At the r2SCAN+rVV10 level, TlBiTe2 in R-3m shows a density of 8.00 g/cm³, an energy above competing phases of -36 meV/atom and a cohesive energy of 2.82 eV/atom. When it is measured, the density is 8.06 g/cm³ (rhombohedral, experimental density).

According to r²SCAN, amorphous Ta64Ca16Fe11Au9 (remark: a learned potential made the glass; the alloy has partly unmixed) has a density of 12.1 g/cm³.

At the r²SCAN level, NbP in I41md shows a density of 6.44 g/cm³, an energy above competing phases of -167 meV/atom, a cohesive energy of 6.01 eV/atom and a states at Fermi level of 0.05 per eV per atom. Measurements on it find a density of 6.5 g/cm³ (tetragonal, 298 K).

At the r2SCAN+U level, NiGaF5 in C2221 shows a density of 4.83 g/cm³ and an energy above competing phases of 18 meV/atom.

At the r²SCAN level, amorphous Fe53B33Co14 (remark: a learned potential made the glass) shows a density of 7.26 g/cm³.

According to r2SCAN+rVV10, amorphous Te78Ge15Se7 (remark: a learned potential made the glass) has a density of 5.46 g/cm³.

At the r²SCAN level, wurtz-stannite Cu2CdSiS4 shows a density of 4.31 g/cm³, an energy above competing phases of -17 meV/atom and a cohesive energy of 3.80 eV/atom. Measurements on it find a density of 4.258 g/cm³ (wurtz-stannite, 300 K, X-ray).

At the r²SCAN level, ScHf2IrGeSi in Cmcm shows a density of 10.54 g/cm³, an energy above competing phases of 78 meV/atom, a cohesive energy of 6.31 eV/atom and a states at Fermi level of 0.54 per eV per atom.